DFT results

r2SCAN+SOC predicts that n-type carriers in monoclinic Ag$_{3}$SiP$_{7}$ (P2$_{1}$/m) (remark: The undoped crystal's own electrons and holes change the coefficient by 10 μV/K or more up to 10¹⁸ per cm³ at 600 K and up to 10¹⁹ at 900 K, and the second set's often at heavier doping and lower temperature too. Those values hang on the gap, and on giving electrons and holes the same relaxation time. r2SCAN usually makes a gap too narrow. HSE06 gives these bands a gap of 0.96 eV) has a Seebeck coefficient at 600 K (doping 1e+18 per cm³) of -522 μV/K, a Seebeck coefficient at 600 K (doping 1e+19 per cm³) of -382 μV/K, a Seebeck coefficient at 600 K (doping 1e+20 per cm³) of -201 μV/K and a Seebeck coefficient at 600 K (doping 1e+21 per cm³) of -67 μV/K. r2SCAN+rVV10 gives monoclinic PbKRb$_{2}$Br$_{6}$ (P2$_{1}$/c) an electrons per atom (filled shells, Pb 6p) of 1.6, an electrons per atom (filled shells, Br 4p) of 5.5 and a band centre from the valence band top (filled shells, Br 4p) of -1.52 eV. r2SCAN gives monoclinic InBiCa$_{2}$O$_{6}$ (P2$_{1}$/c) a mean Bader basin volume (Ca) of 11.8 Å³, a mean Bader basin volume (Bi) of 12.3 Å³, a mean Bader basin volume (In) of 11.5 Å³ and a mean Bader basin volume (O) of 14.1 Å³. r2SCAN and r2SCAN+rVV10 gives hexagonal boron nitride (BN) (P$\bar{6}$m2) (remark: signs depend on the cell's orientation) a Pockels coefficient (r22) of 4.08 pm/V.